Simulation summary

Al₃As₄In₂N (Cm) was studied in PBE+D3(BJ), where its unit cell volume equals 442.2 Å³ and its number of formula units Z equals 2. Ga4AlP2As3 (Imm2) was studied in PET-MAD-S 1.6 (machine-learned potential), where its unit cell volume equals 435.7 Å³, its number of atoms in the cell equals 20 and its volume per atom equals 21.79 Å³. Within r2SCANh, Hf15Ti7WMoO48 (Cmm2) is found to have a unit cell volume of 1695 Å³ and a number of formula units Z of 2. Within LDA, Ta₃V₂ (Fmmm) is found to have a unit cell volume (Z = 4) of 307.3 Å³.